Computed values

r2SCAN+U run on AgFe2Mo3O12 (space group P-1), (100) surface, ending in O over O and Ag finished: empty surface states below conduction bottom = 0.14 eV, tensile surface stress averaged over directions = 0.2 N/m